DFT results

| compound | space group | functional | result |
|---|---|---|---|
| OsSbP | No. 31 | rSCAN | cell volume 108.4 Å³; number of formula units Z 2 |
| lead tin titanium oxide Pb3SnTi2O9 | No. 25 | DFT-PBEsol | cell volume 194.5 Å³; number of atoms in the cell 15 |